Computed values

We ran DFT (r2SCAN) on Y2RhAu3Ga4 [P-4m2, no. 115] and found that its volume is 18.9 Å³ per atom. We ran r²SCAN+rVV10 on fcc Au (110)/chalcopyrite CuAlTe2 (110) (remark: this method failed a lab check: work of separation) and found that its work of separation is 1.24 J/m². When electrons in Cd2TeSe [R3m] is calculated with HSE06 + spin-orbit coupling, the Seebeck coefficient at 900 K (doping 1e+18 per cm³) is -355 μV/K, the Seebeck coefficient at 900 K (doping 1e+19 per cm³) is -180 μV/K and the Seebeck coefficient at 900 K (doping 1e+20 per cm³) is -64 μV/K. We ran DD-r²SCANH+SOC on InGa3Te2Se2 [R3m, no. 160] (-0.5% isotropic strain within the (0001) plane) and found that its calculated smallest direct gap is 0.930 eV. When Y4As2PS [P2/m, no. 10] is calculated with DFT (r2SCAN), the interband ε2 (0.5 eV) is 2.2, the interband ε2 (0.75 eV) is 0.58, the interband ε2 (1 eV) is 0.31, the interband ε2 (1.25 eV) is 0.23, the interband ε2 (1.5 eV) is 0.82 and the interband ε2 (2 eV) is 4.8. When La6NiAg [I4/mmm, no. 139] is calculated with DFT (r2SCAN), the mean Bader basin volume (La) is 32.6 Å³, the mean Bader basin volume (Ni) is 28.0 Å³ and the mean Bader basin volume (Ag) is 29.6 Å³. When Ru5Sn7 [I4mm] is calculated with DFT (r2SCAN), the formation energy is -0.08 eV per atom. We ran DFT-PBEsol on Li2MgGeTe4 [I-4, no. 82] (+1% isotropic strain within the (001) plane) and found that its energy relative to the unstrained cell is 0.393 meV/atom and its mean in-plane stress, positive in tension is 0.201 GPa. When Sr5SnSe6 [C2/m] is calculated with r²SCAN+rVV10, the rms displacement along one axis at 0 K (Sr) is 0.043 Å, the rms displacement along one axis at 0 K (Sn) is 0.047 Å and the rms displacement along one axis at 0 K (Se) is 0.045 Å. When Ti6SiN4 [Cmcm, no. 63] is calculated with DFT (r2SCAN), the permittivity at 633 nm (ε1) is -5.2 and the permittivity at 633 nm (ε2) is 21. We ran HSE06 + spin-orbit coupling on Ge/Si1−xGex (x = 0.8125) (substrate: Si0.5Ge0.5(001)) and found that its electron barrier from the first layer into the second is -0.065 eV, its hole barrier from the first layer into the second is 0.196 eV, its calculated first layer's gap is 0.681 eV and its calculated second layer's gap is 0.812 eV. When Tl2CeAg2S4 [C2/m] is calculated with r²SCAN+rVV10, the bulk modulus is 46 GPa.